Crystal; Symmetry; Theory; Plasma frequency [eV]; Rms Fermi velocity [×10⁵ m/s]; Resistivity times mean free path [×10⁻¹⁶ Ω m²]; Lowest plasma frequency [eV]; Highest plasma frequency [eV]; Resistivity times mean free path along best axis [×10⁻¹⁶ Ω m²]
La5Pd2Ge5; C2/m; DFT-r2SCAN; 1.92; 2.56; 37.6; 1.67; 2.08; 33.2
intermetallic Mg5Zn; P4/mmm; DFT-r2SCAN; 8.09; 11.5; 9.01; 7.99; 8.28; 8.63